Calculated properties

Ga2SiSe in I-42d | Meep, on r²SCAN with the gap of HSE06 | extinction ratio of the wire-grid polariser at a wavelength of 193 nm 20.5 dB | WGP transmission T (λ = 193 nm) 35 %
orthorhombic Ga4CO4 in #36 | SevenNet-0+D3(BJ) (machine-learned potential) | θ_D from elastic constants 409.3 K
Cu3Se2 in R32 | r²SCAN+SOC | mean density of states in a window of roughly ±0.2 eV centred on E_F 0.853 states/eV per atom
cubic Sr2P7Br in #198 | HSE06 | computed minimum direct band gap 2.86 eV | computed fundamental gap including spin–orbit effects 2.83 eV
HZO in #7, Y–La complex (YHf–LaHf), an ordered alloy | r2SCAN (remark: the host may rearrange around La_Hf–Y_Hf(+1)) | (+/0) donor level above the valence band 0.01 eV
HfZnIn in P-6m2 | r2SCAN | reflectivity at 450 nm 46 % | reflectivity at 550 nm 47 % | reflectivity at 633 nm 48 % | reflectivity at 650 nm 48 %
Ta2MoSi2 in P4/mbm | PBEsol | frequency of the lowest Γ-point optical mode (negative values denote imaginary frequencies) 93.80 cm⁻¹ | ρ_ph(300 K) in the ab plane 40.10 micro-ohm cm | phonon contribution to the c-axis resistivity at 300 K 58.34 micro-ohm cm | electron-phonon coupling strength λ 0.621 | electronic MFP λ_e (T = 300 K) 3.313 nm
C49 ZrSi2(010)/bct In(001) | r²SCAN+rVV10 | work per unit area to separate the interface into two free surfaces 2.11 J/m² | shortest interatomic distance across the interface 2.71 Å
orthorhombic potassium platinum telluride (K2PtTe2) in #71 | r²SCAN+SOC (remark: The undoped crystal's own electrons and holes change the coefficient by 10 μV/K or more up to 10¹⁹ per cm³ at 900 K, and the second set's often at heavier doping and lower temperature too. Those values, of which some even have their sign reversed, hang on the gap, and on giving electrons and holes the same relaxation time. r2SCAN usually makes a gap too narrow. HSE06 gives these bands a gap of 1.39 eV) | intrinsic S at T = 600 K (DOS scattering model) -800 μV K⁻¹ | intrinsic S at T = 900 K (DOS scattering model) -580 μV K⁻¹
tetragonal Ba-Mg-Zn compound Ba5MgZn4 in #123 | r2SCAN | g(E_F) 0.73 per eV per atom
tetragonal Sr-Rh-Al compound SrRhAl3 in #129 | r2SCAN | average Bader volume per Sr atom 22.5 Å³ | average Bader volume per Rh atom 25.1 Å³ | average Bader volume per Al atom 18.7 Å³
monoclinic silver zinc indium sulfide (AgZnInS3) in #8, on the lattice of AgCdInS3 | PET-OMat-S (machine-learned potential) | frequency of the lowest Γ-point optical mode (negative values denote imaginary frequencies) 44.08 cm⁻¹